Computed values

Within DFT-PBE, Th3P4-type U3As4 is found to have a volume of the conventional unit cell (Z = 4) of 613.8 Å³.
Within rSCAN, HgPd2Ag (Fm-3m) is found to have a volume of the conventional unit cell (Z = 4) of 269.7 Å³.
CdAs2 (I4_122) was studied in PET-OMAD-S (machine-learned potential), where its volume of the conventional unit cell equals 297.4 Å³ and its number of atoms in the cell equals 12.
Within DFT (r2SCAN), AgScF4 (P4/mmm) is found to have a volume of the conventional unit cell (6 atoms) of 76.09 Å³.